Computed values

## Ni₉ZrSb₂ (space group P4/mmm)
r2SCAN meta-GGA results
bare intraband plasma frequency ħω_p: 2.72 eV
smallest principal Drude plasma energy ħω_p: 1.41 eV
position of the lowest plasmon resonance: 16.22 eV
plasmonic FOM (−Re ε/Im ε) at 633 nm: 0.36
solar absorptivity of the opaque material: 40 %
VLT (10 nm film): 25 %

## RbCuVTe3 (space group P21/m)
r²SCAN+rVV10 results
splitting between the top valence band and the next same-spin band: 0.00 eV

## C₄H₆ClN₃Zn (space group P2₁/c)
r²SCAN+rVV10 results
hole effective mass along c: 5.0 m_0
m_h* normal to the bc plane: 49 m_0
hole effective mass along [010]: 49 m_0

## LaAs2O4Br (space group P4/mmm)
r2SCAN meta-GGA results
volume per atom: 15.7 A^3/atom